Calculated properties

crystal	space group	theory	result
trigonal CdPb2I6	P-31m, No. 162	HSE06+D3	unit cell volume 379.6 Å³; number of formula units Z 1
orthorhombic Ga2ZnO4	Imma, No. 74	HSE06	cell volume V 287.6 Å³; number of atoms in the cell 28; volume per atom 10.27 Å³